Computed values

1. K<sub>4</sub>P<sub>2</sub>S<sub>6</sub>·4H<sub>2</sub>O(0 1 1) surface (No. 14), top layer H, then O: r²SCAN outer atoms move out from slab middle (H) -0.47 Å
2. SnZnPr (No. 194): r²SCAN shear modulus 46.7 GPa, Young's modulus 114 GPa, Poisson ratio 0.21, density 7.12 g/cm³, hydrostatic bulk modulus 64.4 GPa, universal anisotropy index 0.51
3. Ca2ScOsO6 (P21/c), at 600 K: r²SCAN median free path (heat carriers) 18 nm, median speed (heat carriers) 3.5 km/s, median lifetime (heat carriers) 4.6 ps
4. TaNb3In (C2/m): r²SCAN interband ε2 (0.5 eV) 98, interband ε2 (0.75 eV) 65, interband ε2 (1 eV) 48, interband ε2 (1.25 eV) 36, interband ε2 (1.5 eV) 33, interband ε2 (2 eV) 27
5. ZnRhPr (No. 62): r²SCAN elastic constant (C11) 117 GPa, elastic constant (C12) 88.7 GPa, elastic constant (C13) 70.8 GPa, elastic constant (C22) 133 GPa, elastic constant (C23) 80.8 GPa, elastic constant (C33) 131 GPa
6. HgCuCs<sub>2</sub>Cl<sub>6</sub> (No. 139): r2SCAN+rVV10 sizes of spin moments (with spin-orbit coupling, Cu) 0.53 μB
7. KPrSiSe4 (P21): r2SCAN+rVV10 isochoric specific heat at 298 K 0.311 J/(g K)
8. Zn<sub>3</sub>Ag (No. 139), lattice fixed to that of PdZn<sub>3</sub>: HSE (remark: doubtful) mean Fermi velocity 13.30 10⁵ m/s